Computed values

Ga2O3 (Cc); r²SCAN; ρ: 6.04 g/cm^3; atomisation energy per atom: 4.90 eV per atom; vs observed: Ga2O3 (α, R-3c): density = 6.4 g/cm³; Ga2O3 (β, monoclinic, C2/m): cohesive energy = 4.9031 eV per atom (0 K)
Bi2Te3, sheet, biaxially strained in plane by +2%; PET-OMat-S+D3(BJ) (machine-learned potential); min. optical phonon freq. at Γ (imag. as negative): 37.04 cm^-1